Calculated properties

La2SnSe (space group R-3m) by GGA-PBEsol → directionally averaged resistivity–mean free path product 43.90 10⁻¹⁶ Ω m², product of resistivity and electron mean free path in the ab plane 36.02 10⁻¹⁶ Ω m², out-of-plane (c-axis) ρλ product 77.98 10⁻¹⁶ Ω m², Poisson's ratio (Voigt–Reuss–Hill average) 0.317, longitudinal sound velocity vl (polycrystalline) 3.780 km s⁻¹, vt (polycrystal) 1.958 km s⁻¹
corundum (Al2O3), O interstitial (O(i)), at the allowed chemical potentials that minimize its formation energy by r2SCAN with HSE06 band edges (remark: further charges may be stable) → defect formation energy at the valence band maximum (q = +1) 3.88 eV, defect formation energy at the valence band maximum (q = 0) 5.12 eV, defect formation energy at the valence band maximum (q = -1) 9.70 eV, defect formation energy at the valence band maximum (q = -2) 13.76 eV
MgGeN2 (space group I-42d), at 300 K by r2SCAN meta-GGA → cutoff frequency for 50% of the phonon heat transport 96 cm⁻¹, cutoff frequency for 90% of the phonon heat transport 241 cm⁻¹
PdAsO4·H2O (space group C2/c) by r2SCAN shifted to the HSE06 gap → static refractive index n(0) 2.10, ε_inf 4.41, refractive index at a wavelength of 589 nm 2.26, optical anisotropy Δn in the long-wavelength limit 0.120, birefringence Δn at 589 nm 0.267, Vd 6.0
HgCdTe2 (space group Pmn21) by r2SCAN+rVV10 → mean Bader charge on mercury atoms 0.18 e, mean Bader charge on cadmium atoms 0.60 e, mean Bader charge on tellurium atoms -0.39 e
dysprosium cobalt carbide (DyCoC2) (space group Amm2) by r2SCAN meta-GGA → formation energy -0.41 eV/atom
Sc-Zr-Zn-In compound ScZrZnIn (space group Pmmm) by r2SCAN meta-GGA → single-crystal elastic constant C44 40.2 GPa, single-crystal elastic constant C55 77.8 GPa, single-crystal elastic constant C66 82.4 GPa
tetragonal Hf2Si (001) grown on cubic RbHgF3 (100) by r2SCAN+rVV10 → shortest interatomic distance across the interface 2.04 angstrom, interface dipole barrier 0.45 eV
barium antimonide (BaSb) (space group P-6m2) by r2SCAN and r2SCAN+rVV10 → ordinary refractive index 2.554, n (E ∥ c) 4.166
Sc2OSe2 (space group C2/m), temperature: 300 by Boltzmann equation in r2SCAN+rVV10 → average lattice thermal conductivity at 300 K (r2SCAN+rVV10) 3.35 W/(m K), smallest eigenvalue of the κL tensor at 300 K (r2SCAN-BTE) 2.88 W/(m K), ratio of maximum to minimum directional lattice thermal conductivity at 300 K from the Boltzmann transport equation with the r2SCAN functional 1.28, average frequency-normalised phonon broadening at 300 K from r2SCAN including dispersion interactions 2.0 %, relative coherence contribution to the lattice thermal conductivity at 300 K (BTE, r2SCAN) 12.49 %
lanthanum bismuth antimonide (La10Bi3Sb3) (space group P-62m) by r2SCAN+rVV10 → Vzz(Bi) 13.3 ×10²¹ V/m², η of the EFG at Bi 0.63, absolute value of the nuclear quadrupole coupling constant of bismuth 135 MHz, max. NQR freq. (Bi) 21.8 MHz, Vzz(Sb) 5.68 ×10²¹ V/m², η of the EFG at Sb 0.86
Ni-Pd-In compound NiPd6In (space group P4/mmm) by r2SCAN meta-GGA → mean Bader charge on nickel atoms 0.41 e, mean Bader charge on palladium atoms -0.21 e, mean Bader charge on indium atoms 0.85 e
moganite (SiO2), positive charge carriers (holes) by r2SCAN with spin–orbit coupling (remark: The holes are so heavy that they may hop rather than move in bands, which the calculation assumes) → 300 K Seebeck coefficient when doped to 1e+18 carriers per cubic centimeter 765 μV/K, 300 K Seebeck coefficient when doped to 1e+19 carriers per cubic centimeter 567 μV/K, 300 K Seebeck coefficient when doped to 1e+20 carriers per cubic centimeter 371 μV/K, 300 K Seebeck coefficient when doped to 1e+21 carriers per cubic centimeter 191 μV/K
Ag2HgGeS4 (space group I-42m), F on S's site, in the growth that favours it most by r2SCAN with HSE06 band edges → midgap formation energy 0.42 eV
PuSmN2I (space group P21/m) by r2SCAN meta-GGA → distance between the nearest plutonium and nitrogen atoms 2.13 angstrom, distance between the nearest samarium and nitrogen atoms 2.32 angstrom, distance between the nearest samarium and iodine atoms 3.38 angstrom
MnSi2 (space group Cmce), (310) surface by r2SCAN meta-GGA → workfunction 4.49 eV